Simulation summary

[DFT-r2SCAN] CdPbS2 in I4/mcm: cell volume = 364.0 Å³, number of formula units Z = 4
[DFT-HSE06] Zn2CaAs2 in P-3m1: cell volume (Z = 1) = 105.7 Å³
[DFT-HSE06] Ta3IrIn3Bi8SbO28 in P1: cell volume = 625.2 Å³, number of atoms in the cell = 44
[DFT-PBE] Hf2CN in P-3m1: cell volume (4 atoms) = 48.66 Å³
[DFT-PBEsol] NiV5 in P6_3/mmc: cell volume = 153.8 Å³, number of formula units Z = 2
[DFT-PBEsol] Au4In in I4/m: cell volume (10 atoms) = 177.1 Å³
[AM05] AlAg3 in Cmmm: cell volume (Z = 2) = 129.9 Å³, volume per atom = 16.23 Å³
[DFT-PBEsol] Au6Si2O7 in P2/c: cell volume = 413.3 Å³, number of formula units Z = 2, volume per atom = 13.78 Å³
[DFT-r2SCAN] Nb2LaKO6 in P4/mmm: cell volume (10 atoms) = 131.2 Å³, volume per atom = 13.12 Å³
[PET-OMat-S (machine-learned potential)] CdLi2Ge in Fm-3m: cell volume (Z = 4) = 265.9 Å³
[rev-vdW-DF2] Li3H2 in P6_3/mmc: cell volume (Z = 2) = 101.8 Å³
[DFT-PBE] NiMgPCl in I-4m2: cell volume (16 atoms) = 286.8 Å³
[OFR2] Al2SrP2 in R-3m: cell volume (hexagonal axes) = 337.2 Å³, number of atoms in the cell = 15
[DFT-r2SCAN] Ag2ZnSiTe4 in I-4: cell volume = 477.8 Å³, number of atoms in the cell = 16, volume per atom = 29.86 Å³
[r²SCAN+U] VKCl2F2 in P4/mbm: cell volume = 244.2 Å³, number of formula units Z = 2
[r²SCAN+rVV10] SnXe7I8F56 in C2/m: cell volume (Z = 2) = 2321 Å³, volume per atom = 16.12 Å³